formula  space group  system  functional  remark  result  experimental value
La2AgCu (110) surface  P4/mmm, No. 123  film thickness 10.5 Å  WC  doubtful: it includes the strain energy of another functional's geometry  surface energy γ 0.87 J/m^2  -
YMg3Ag2  P6/mmm, No. 191  -  DFT-r2SCAN  -  single-crystal elastic constant C11 86.9 GPa; single-crystal elastic constant C12 33.9 GPa; single-crystal elastic constant C13 46.7 GPa; single-crystal elastic constant C33 109 GPa; single-crystal elastic constant C44 35.2 GPa  -
olivine-type beryllium aluminium oxide  -  -  DFT-PBEsol  -  bulk modulus B_0 224 GPa  bulk modulus = 242 GPa
Sr6Ca12Mg  R-3, No. 148  -  DFT-r2SCAN  -  mean atomic volume 47.0 Å³ per atom  -
Mg3Ag2Zn  P4/mmm, No. 123  -  DFT-r2SCAN  -  bulk modulus B_0 66 GPa  -
ZnGa3Sb4  I-42m, No. 121  -  r2SCAN+rVV10  -  EFG V_zz (Zn) -0.13 ×10²¹ V/m²; electric field gradient asymmetry η at the zinc nucleus 0.00; magnitude of C_Q(Zn) 0.373 MHz; position of the highest-frequency peak in the zinc NQR spectrum 0.112 MHz; EFG V_zz (Sb) -8.78 ×10²¹ V/m²; electric field gradient asymmetry η at the antimony nucleus 0.05  -
NaCdAsO4  Pnma  -  DFT-r2SCAN  -  electron Fröhlich coupling constant 1.88; polaron binding energy for electrons 100 meV; polaron effective mass m*_p (electron) 0.52 m0; hole Fröhlich coupling constant 5.79; mean energy of the longitudinal polar phonons 52 meV  -
Mg2IrGa3  P63/mmc, No. 194  -  DFT-r2SCAN  -  density 7.63 g/cm^3; E_compound − E_competing phases 14 meV per atom; crystal binding energy relative to isolated atoms 3.58 eV per atom; total DOS at the Fermi energy 0.33 per eV per atom  -
Sr3ScZr2As6  C2/m, No. 12  -  r2SCAN+rVV10  -  magnitude of C_Q(Zr) 4.99 MHz; position of the highest-frequency peak in the zirconium NQR spectrum 1.50 MHz  -
Ti5Al2C3 (0001) (R-3m)/RhTe (10-10) (P63/mmc)  -  -  r2SCAN+rVV10  -  work per unit area to separate the interface into two free surfaces 3.56 J/m^2; minimum interfacial distance 2.49 Å; contact potential V_c -0.03 eV  -
α-quartz-type ferric orthophosphate  -  evaluated at temperature T = 300 K  r2SCAN+U  -  phonon frequency below which 50% of the heat is carried 47 cm^-1  -
UCu2Si2  I4/mmm, No. 139  -  DFT-PBEsol  -  unit-cell edge length a 3.900 Å; lattice constant c 9.941 Å; density 9.253 g/cm^3; average nearest-neighbor distance 2.472 Å  a = 3.984, c = 9.946 Å (ThCr2Si2 type)
Sr2SnH8  C2/m  -  DD-r2SCANH  -  calculated band gap E_g 4.08 eV  -
BiTeI  P21/m  N on Te's site  DD-RSH-CAM  further charges may be stable  acceptor ionization energy (0/-1) 0.27 eV; trap depth E_c − E_t (0/-1) 1.54 eV  -
film of PtAl2 on 6H-SiC (0001)  -  -  r2SCAN with HSE06 band edges  this method failed its lab check  electron Schottky barrier 1.40 eV; hole Schottky barrier 1.51 eV  -
amorphous Y–Al–Hf–O (28.1 at.% Y, 5.8 at.% Al, 5.1 at.% Hf and 61 at.% O)  -  -  r2SCAN+rVV10  a learned potential made the glass  Cahill–Pohl κ_min at 300 K 0.99 W m-1 K-1; high-temperature k_min from the Cahill model 1.1 W m-1 K-1; longitudinal elastic wave speed 5.56 km/s; shear-wave velocity V_S 2.94 km/s  -
HfZr3O8  P1, No. 1  neutral point defect V_{Hf}, at the Hf-rich extreme  DFT-r2SCAN  -  net magnetic moment change Δμ 0.0 μB  -
Cs2Pb2I5Br  Amm2, No. 38  -  DFT-PBEsol  -  mean atomic volume 45.4 Å³ per atom  -
Ca3ZnO4  Cmmm, No. 65  uniaxial [001] strain of -2.4%  DFT-r2SCAN  -  softest optical mode frequency at q = 0 (negative if unstable) -73.23 cm^-1; one-third of the trace of the high-frequency dielectric tensor 3.859; directionally averaged long-wavelength refractive index 1.964  -
RbAgC2  P4/mmm, No. 123  -  DFT-HSE06  -  unit-cell edge length a 4.553 Å; lattice constant c 5.315 Å; density 3.276 g/cm^3; average nearest-neighbor distance 1.948 Å; shortest interatomic distance d_min 1.237 Å  -
Hg2ZnSeTe2 (010) surface  Cm, No. 8  film thickness 8.8 Å  PBEsol+D3  doubtful: it includes the strain energy of another functional's geometry  surface energy γ 0.44 J/m^2  -
Au4Al3  I4/mmm, No. 139  +3.6% shear deformation between [110] and [001]  SevenNet-0 (machine-learned potential)  -  energy relative to the unstrained structure -4.270 meV per atom; tangential stress -0.276 GPa  -
C6F4Br2  P21/c, No. 14  -  HSE06+D3(BJ)  -  calculated direct band gap 4.396 eV; m_h* (harmonic average over directions) 2.328 m0  -
MgHfMoO6  P42nm, No. 102  -  DFT-r2SCAN  -  dE_g/dP 13.3 meV/GPa; calculated band-gap deformation potential dE_g/d ln V -2.39 eV; calculated derivative of the smallest direct gap with respect to ln V -2.71 eV; bulk modulus of elasticity 180 GPa  -